AlGa2N2P (Imm2)
functional: SevenNet-l3i5 (machine-learned potential)
remark: without LO-TO splitting
highest phonon wavenumber at q = 0 (without LO–TO splitting): 566 cm⁻¹

monoclinic LiSbO2 (C2/c, #15)
functional: r2SCAN+D4
remark: without LO-TO splitting
highest phonon wavenumber at q = 0 (without LO–TO splitting): 615 cm⁻¹

triclinic ordered SnSe1.5S0.5 (P-1, #2)
functional: r2SCAN+rVV10
remark: without LO-TO splitting
highest phonon wavenumber at q = 0 (without LO–TO splitting): 297 cm⁻¹

rhombohedral ordered MgSe0.5Te0.5 (R-3m, #166), +1% uniaxial strain along [1-100]
functional: PET-OMat-S (machine-learned potential)
remark: without LO-TO splitting
highest phonon wavenumber at q = 0 (without LO–TO splitting): 293 cm⁻¹

trigonal Ga4Al2PSb5 (P3m1, #156)
functional: MACE-MPA-0 (machine-learned potential)
remark: without LO-TO splitting
highest phonon wavenumber at q = 0 (without LO–TO splitting): 329 cm⁻¹

trigonal NaLiTiF6 (P312, #149)
functional: r²SCAN
remark: without LO-TO splitting
highest phonon wavenumber at q = 0 (without LO–TO splitting): 603 cm⁻¹

orthorhombic AlSe (Pnnm, #58)
functional: GGA-PBEsol
remark: without LO-TO splitting
highest phonon wavenumber at q = 0 (without LO–TO splitting): 430 cm⁻¹

tetragonal YNiAl5 (P4/mmm, #123)
functional: GGA-PBEsol
remark: without LO-TO splitting
highest phonon wavenumber at q = 0 (without LO–TO splitting): 376 cm⁻¹

tetragonal PbO (I4/m, #87), +3.6% shear strain between [100] and [001]
functional: rVV10
remark: without LO-TO splitting
highest phonon wavenumber at q = 0 (without LO–TO splitting): 475 cm⁻¹

CdZn2STe2 (I-4m2), +3% uniaxial strain along [001], other dimensions held
functional: HSE06
remark: without LO-TO splitting
highest phonon wavenumber at q = 0 (without LO–TO splitting): 250 cm⁻¹

rhombohedral InGa4P2As3 (R3m, #160), +2.4% biaxial strain in the (0001) plane
functional: r²SCAN
remark: without LO-TO splitting
highest phonon wavenumber at q = 0 (without LO–TO splitting): 366 cm⁻¹

trigonal ordered WS1.25Se0.75 (P3m1, #156), at 1.5 GPa
functional: HSE06+D3(BJ)
remark: without LO-TO splitting
highest phonon wavenumber at q = 0 (without LO–TO splitting): 467 cm⁻¹

trigonal Zn4S2SeTe (P3m1, #156)
functional: PET-OMat-S+D3(BJ) (machine-learned potential)
remark: without LO-TO splitting
highest phonon wavenumber at q = 0 (without LO–TO splitting): 328 cm⁻¹

alpha-ZnP2 (P43212, #96)
functional: GGA-PBEsol
remark: without LO-TO splitting
highest phonon wavenumber at q = 0 (without LO–TO splitting): 475 cm⁻¹

trigonal TiCo2ZnGe2 (P-3m1, #164)
functional: GGA-PBEsol
remark: without LO-TO splitting
highest phonon wavenumber at q = 0 (without LO–TO splitting): 289 cm⁻¹

rhombohedral CaHgCl2 (R-3m, #166)
functional: GGA-PBEsol
remark: without LO-TO splitting
highest phonon wavenumber at q = 0 (without LO–TO splitting): 268 cm⁻¹

rhombohedral CaAl2ZrO6 (R32, #155)
functional: GGA-PBEsol
remark: without LO-TO splitting
highest phonon wavenumber at q = 0 (without LO–TO splitting): 778 cm⁻¹

trigonal ZnRhF6 (P-31c, #163)
functional: r²SCAN
remark: without LO-TO splitting
highest phonon wavenumber at q = 0 (without LO–TO splitting): 662 cm⁻¹

monoclinic SrZrGeO5 (C2/c, #15)
functional: r²SCAN
remark: without LO-TO splitting
highest phonon wavenumber at q = 0 (without LO–TO splitting): 852 cm⁻¹

tetragonal Ti2N2O (I4/mmm, #139)
functional: r²SCAN
remark: without LO-TO splitting
highest phonon wavenumber at q = 0 (without LO–TO splitting): 777 cm⁻¹

monoclinic ordered HgS0.25Se0.75 (Cm, #8)
functional: MACE-MPA-0 (machine-learned potential)
remark: without LO-TO splitting
highest phonon wavenumber at q = 0 (without LO–TO splitting): 222 cm⁻¹

trigonal NbSi2C3 (P3m1, #156)
functional: GGA-PBEsol
remark: without LO-TO splitting
highest phonon wavenumber at q = 0 (without LO–TO splitting): 778 cm⁻¹

orthorhombic MgSnPBi (I212121, #24)
functional: GGA-PBEsol
remark: without LO-TO splitting
highest phonon wavenumber at q = 0 (without LO–TO splitting): 340 cm⁻¹

Tl2PbF2I4 (I4/mmm)
functional: SevenNet-l3i5 (machine-learned potential)
remark: without LO-TO splitting
highest phonon wavenumber at q = 0 (without LO–TO splitting): 374 cm⁻¹